Simulation summary

Within r2SCAN, TiCu2Te3 (No. 12) is found to have a bulk modulus K of 46 GPa.

Within r2SCAN shifted to the HSE06 gap with spin–orbit coupling, Bi2PoO4Se (P4/mmm) is found to have a calculated E_onset − Eg of 0.74 eV, a direct-transition absorption onset at α = 10 × 10⁴ cm⁻¹ of 1.91 eV, an α_dir(589 nm) of 19 per μm and an ideal solar cell efficiency for a 0.5 μm thick absorber with direct absorption only of 13.6 %.

Within HSE06, barium antimonate (No. 123) ((001) in-plane biaxial strain of -2%) is found to have a lowest q = 0 optical phonon frequency ν_opt (minus sign if imaginary) of 125.6 cm-1.

SrHg (110) [Pm-3m] on lanthanum aluminate (110) [Pm-3m] was studied in r2SCAN+rVV10, where its minimum distance across the interface d_min equals 2.57 Å and its interfacial dipole equals 0.0159 eV.

Al4NbHf (No. 216) was studied in r2SCAN, where its electric field gradient (EFG) Vzz at hafnium nuclei equals 0.00 ×10²¹ V/m², its electric field gradient (EFG) Vzz at niobium nuclei equals 0.00 ×10²¹ V/m², its electric field gradient (EFG) Vzz at aluminum nuclei equals 0.20 ×10²¹ V/m², its EFG asymmetry parameter η at the Al site equals 0.00, its abs(CQ) for Al equals 0.720 MHz and its highest-frequency Al NQR line equals 0.216 MHz.

Within SCAN+rVV10, Zn4SeTe3 (No. 65) is found to have a V/N of 22 Å³ per atom.

O vacancy in Ba2YTaO6 (Fm-3m) (in the growth that favours it most) was studied in r2SCAN with HSE06 band edges (remark: further charges may be stable; The perfect crystal gains by a distortion that a defect or a carrier set off in another calculation, so it is probably unstable at 0 K, and these numbers are for the undistorted form), where its defect formation enthalpy with the Fermi energy at midgap equals -1.21 eV.

Cu2Co5Ru (No. 187) was studied in PBEsol, where its V/N equals 11 Å³ per atom.

A S interstitial in ScAgS2 (No. 164) was studied in r2SCAN with HSE06 band edges, where its (2+/1+) defect level above the top of the valence band equals 0.08 eV, its (2+/1+) defect level below the bottom of the conduction band equals 1.86 eV, its (1+/0) defect level above the top of the valence band equals 0.35 eV, its (1+/0) defect level below the bottom of the conduction band equals 1.59 eV, its (0/2−) defect level above the top of the valence band equals 1.76 eV and its (0/2−) defect level below the bottom of the conduction band equals 0.17 eV.

CsTcF6 (Fm-3m) was studied in r2SCAN, where its V/N equals 29 Å³ per atom.

Within PBEsol, the (11-20) facet of Hf4C3 (No. 166) (6.5 Å thick film) is found to have a surface energy of 3.2 J m-2.

Within r2SCAN, Pt3NiLa4 (No. 25) is found to have an average Bader volume of La of 22.4 Å³, an average Bader volume of Ni of 22.5 Å³ and an average Bader volume of Pt of 28.7 Å³.

Ga3In2P5 (No. 8) was studied in GFN1-xTB (tight binding), where its bulk modulus K equals 72 GPa.

The (1 1 1) facet of L12 Ir3Ti (terminated by Ir3Ti over Ir3Ti) was studied in r2SCAN, where its work function equals 5.0 eV.

As measured, In2O3 (R-3c) has an optical gap of 3.7 eV (corundum (α)). Within HSE06, corundum-type indium oxide (No. 167) is found to have a calculated electronic band gap of 2.8 eV.

Experimentally, ZnS (β, F-43m) has a bulk modulus of 76.6 GPa. zinc sulfide (No. 55) was studied in r2SCAN, where its bulk modulus K equals 76 GPa.